Simulation summary

Compound & Symmetry & Functional & Result \\
\hline
ordered Sc0.75Al0.125Ga0.125N & C2, monoclinic & r2SCAN & volume of the unit cell 347.5 Å³; number of atoms in the cell 32; volume per atom 10.86 Å³ \\
NaAsSe2 & R3m, rhombohedral & PET-OMAD-S (machine-learned potential) & volume of the unit cell (hexagonal axes) 276.6 Å³; number of formula units Z 3; volume per atom 23.05 Å³ \\
NiPtAg2O4 & P2/m, monoclinic & PBEsol & volume of the unit cell 101.2 Å³; number of atoms in the cell 8 \\
orthorhombic Cd2SnO4 & - & PET-MAD-S 1.6 (machine-learned potential) & volume of the unit cell (Z = 2) 177.6 Å³ \\
Sn2TaO6 & C2/c, monoclinic & r2SCAN+rVV10 & volume of the unit cell 895.7 Å³; number of formula units Z 8; volume per atom 12.44 Å³ \\
ordered AlAs0.25P0.75 & P-43m, cubic & LDA & volume of the unit cell (8 atoms) 165.1 Å³ \\
Ga5AlPAs5 & P3m1, trigonal & SevenNet-0 (machine-learned potential) & volume of the unit cell (12 atoms) 278.9 Å³ \\
CaMnSb2 & Pnma, orthorhombic & r2SCAN & volume of the unit cell (Z = 4) 419.7 Å³ \\
Ca4SeSF4 & Cmmm, orthorhombic & PBEsol & volume of the unit cell (Z = 2) 332.6 Å³ \\
MnCuGa & P-6m2 & PBEsol & volume of the unit cell 38.24 Å³; number of atoms in the cell 3 \\
IrPdGe2 & Pmn21, orthorhombic & PET-OMAD-S (machine-learned potential) & volume of the unit cell (8 atoms) 124.1 Å³; volume per atom 15.51 Å³ \\
Ta2Ni4AlGe5 & I4/mmm & r2SCAN & volume of the unit cell 328.5 Å³; number of atoms in the cell 24 \\
YScIn2N4 & R3m, rhombohedral & PET-OMat-S+D3(BJ) (machine-learned potential) & volume of the unit cell (hexagonal axes) 305.8 Å³; number of atoms in the cell 24 \\
LiGaSi2O6 & C2/c & HSE06 & volume of the unit cell 408.8 Å³; number of formula units Z 4; volume per atom 10.22 Å³ \\
ordered Ga0.5Al0.5P & R3m, rhombohedral & GFN1-xTB (tight binding) & volume of the unit cell (hexagonal axes) 262.9 Å³; number of atoms in the cell 12 \\
PbCd3SSe3 & P3m1, trigonal & HSE06 & volume of the unit cell (8 atoms) 243.2 Å³ \\
YTaVB6 & P6mm, hexagonal & PBE & volume of the unit cell (Z = 1) 85.68 Å³ \\
Hg2SeS & P-4m2 & PET-MAD-S 1.6 (machine-learned potential) & volume of the unit cell 111.7 Å³; number of formula units Z 1; volume per atom 27.93 Å³ \\
NaLu2HF6 & P3, trigonal & HSE06 & volume of the unit cell 727.2 Å³; number of formula units Z 6 \\
FeIn2SiSe6 & P21212, orthorhombic & r2SCAN+rVV10 & volume of the unit cell (40 atoms) 1059 Å³; volume per atom 26.47 Å³ \\
Ta2TiSiC4 & P3m1, trigonal & r2SCAN & volume of the unit cell 103.0 Å³; number of atoms in the cell 8; volume per atom 12.88 Å³ \\
CoAuTe2 & R-3m, rhombohedral & r2SCAN & volume of the unit cell (hexagonal axes, Z = 3) 294.0 Å³ \\
ScAs2P3 & P21/m, monoclinic & r2SCAN & volume of the unit cell 240.0 Å³; number of atoms in the cell 12 \\
Nb4VGa3 & I4/mcm, tetragonal & r2SCAN & volume of the unit cell (32 atoms) 519.7 Å³ \\